Computed values

crystal & symmetry & theory & ε$_{2}$ at 3 eV excluding the intraband (Drude) term & ε$_{2}$ at 5 eV excluding the intraband (Drude) term \\
\hline
Ru$_{2}$MgSc$_{3}$ & P4/mmm & r²SCAN & 12 & 9.0 \\